{"compound": "trigonal HfMnAs2 (10-10) surface", "space_group": "P-3m1, No. 164", "method": "RPBE", "dissociative adsorption barrier of gas-phase H2 (RPBE) [eV]": 0.65, "transition-state energy ETS for dissociative adsorption of H2 with the RPBE functional [eV]": 0.65, "dissociative chemisorption energy of H2 with fragments on neighbouring sites at the RPBE level [eV]": 0.58}
{"compound": "tetragonal CsPd5TlTe2", "space_group": "P4/mmm, No. 123", "method": "r2SCAN meta-GGA", "r2SCAN resistivity of a square wire of width 8 nm at 300 K [μΩ·cm]": 31.3}
{"compound": "Ba3O2(O2)", "space_group": "I4/mmm", "method": "HSE06 hybrid DFT", "computed Eg (direct) [eV]": 3.04}
{"compound": "Ni3Pd3Te4", "space_group": "Cm", "method": "r2SCAN meta-GGA", "magnetic moment per atom [μB/atom]": 0.00}
{"compound": "SrBe3O4", "space_group": "P-62c", "method": "r2SCANh", "computed Eg (direct) [eV]": 5.48, "density [g/cc]": 3.68}
{"compound": "triclinic FeAuF6", "space_group": "P-1, No. 2", "method": "r2SCAN+U", "density [g/cc]": 5.53}
{"compound": "Mg4Cr4P4Br3Cl", "space_group": "Imm2", "method": "DFT (PBEsol)", "density of states within about 0.4 eV of the Fermi energy [states/eV per atom]": 0.377, "spin polarization P close to the Fermi level [%]": 98.89, "largest on-site spin moment [Bohr magnetons]": 3.562, "excess enthalpy over a mechanical mixture of Pmm2 MgCrPBr and Pmm2 MgCrPCl [meV atom⁻¹]": 1.673}
{"compound": "Heusler Cu2ZrAl", "space_group": "Fm-3m", "system": "(331) surface", "method": "r2SCAN meta-GGA", "surface energy [J/m²]": 1.95}